Computed values

compound & symmetry & functional & remark & result \\
\hline
Ti3Rh2Zn & P-3m1 & r2SCAN & - & conventional cell volume (6 atoms) 90.72 Å³ \\
Pd$_{3}$Cu$_{12}$Si$_{4}$ & No. 220 & r2SCAN & - & conventional cell volume 934.0 Å³; number of atoms in the cell 76; volume per atom 12.29 Å³ \\
MnCrO$_{3}$(OH) & No. 4 & r2SCAN+rVV10 & - & conventional cell volume 115.6 Å³; number of formula units Z 2 \\
RbN$_{3}$ & No. 166 & PBEsol+D3(BJ) & - & conventional cell volume (hexagonal axes, 12 atoms) 263.9 Å³ \\
Co$_{6}$PtNi & No. 123 & PBEsol & - & conventional cell volume 88.25 Å³; number of atoms in the cell 8; volume per atom 11.03 Å³ \\
WNbCN & No. 6 & LDA & - & conventional cell volume (8 atoms) 89.82 Å³ \\
In$_{2}$GaAl$_{3}$P$_{2}$N$_{4}$ & No. 1 & SevenNet-0 (machine-learned potential) & - & conventional cell volume (12 atoms) 183.3 Å³ \\
BiTiNbO$_{6}$ & No. 33 & r2SCAN+U & - & conventional cell volume (36 atoms) 444.6 Å³; volume per atom 12.35 Å³ \\
CoAu$_{5}$ & No. 65 & r2SCAN & not the ground state & conventional cell volume 201.1 Å³; number of atoms in the cell 12; volume per atom 16.75 Å³ \\
Ba$_{3}$In$_{2}$P$_{4}$ & No. 15 & r2SCAN+rVV10 & - & conventional cell volume (Z = 4) 1077 Å³ \\
Ba$_{3}$P$_{3}$O$_{10}$Cl & No. 29 & r2SCAN & - & conventional cell volume 1136 Å³; number of atoms in the cell 68 \\
face-centered cubic Pb & - & r2SCAN & - & conventional cell volume 124.7 Å³; number of atoms in the cell 4; volume per atom 31.17 Å³ \\
Sr$_{2}$Zn$_{3}$O$_{5}$ & No. 71 & HSEsol & - & conventional cell volume 251.0 Å³; number of atoms in the cell 20 \\
InB$_{7}$N$_{8}$ & No. 44 & LDA & - & conventional cell volume (Z = 2) 319.8 Å³ \\
Pt3PbSb2 & Cmcm & HSE06 & - & conventional cell volume 504.1 Å³; number of atoms in the cell 24 \\
YPd$_{4}$CuGa$_{2}$ & No. 166 & r2SCAN & - & conventional cell volume (hexagonal axes) 389.0 Å³; number of atoms in the cell 24 \\
MgZnTe$_{2}$ & No. 156 & PBEsol & - & conventional cell volume 244.4 Å³; number of formula units Z 2 \\
HfV$_{7}$S$_{14}$ & No. 147 & r2SCAN & - & conventional cell volume 408.3 Å³; number of atoms in the cell 22 \\
γ-InSe & R3m & PBE+D3 & - & conventional cell volume (hexagonal axes, 12 atoms) 362.2 Å³ \\
Ga$_{6}$AlNSb$_{6}$ & No. 44 & HSE06 & - & conventional cell volume (28 atoms) 716.2 Å³ \\
GaAl3PSb3 & R3m & PET-OMAD-S (machine-learned potential) & - & conventional cell volume (hexagonal axes) 643.0 Å³; number of formula units Z 3 \\
Mn$_{2}$InB$_{2}$ & No. 65 & r2SCAN & - & conventional cell volume (Z = 2) 103.1 Å³ \\
VWC & Pmn21 & r2SCAN & - & conventional cell volume 69.56 Å³; number of atoms in the cell 6; volume per atom 11.59 Å³ \\
CaBeO2 & P3121 & r2SCAN & - & conventional cell volume 125.9 Å³; number of atoms in the cell 12 \\